{"formula": "Ni₅ZrO₄(BO₃)₂", "sg": "Pmc2₁", "xc": "r2SCAN+U", "piezoelectric charge coefficient d33 along the direction of its maximum [pC/N]": 2.3, "highest longitudinal piezoelectric stress constant [C/m²]": 0.50, "maximum e31,f [C/m²]": 0.20, "piezoelectric d coefficient for hydrostatic loading [pC/N]": 1.2, "minimum principal piezoelectric strain coefficient for a field along the polar axis [pC/N]": -0.74, "largest shear component of the piezoelectric tensor dij [pC/N]": 4.7}